Computed values

At the harmonic phonons in HSE06 (as a correction to r²SCAN's) level, calcium ferrite-type strontium scandate (SrSc2O4) shows a vibrational contribution to the entropy at T = 298 K at the HSE06 level of 130.2 J/(mol K), a lattice heat capacity at 298 K from HSE06 harmonic phonons of 138.6 J/(mol K), an ω$_{upper}$/ω$_{lower}$ of the lowest phonon gap (HSE06, 1 if none) of 1, a maximum HSE06 phonon frequency at Γ (no NAC) of 654 cm-1, a largest imaginary phonon frequency (HSE06, given as negative, 0 if none) of 0 cm-1 and a minimum Γ-point optical mode frequency with the HSE06 hybrid functional (imaginary modes negative) of 89 cm-1.
According to r2SCAN, ScZr$_2$Fe (space group No. 71) has an energy above the convex hull of 107 meV atom⁻¹, a cohesive energy (E$_{coh}$) of 5.00 eV atom⁻¹, a density of states at the Fermi level of 0.65 per eV per atom, a bare Sommerfeld coefficient of 6.12 mJ/(mol K²) and a density ρ of 5.91 g/cm^3.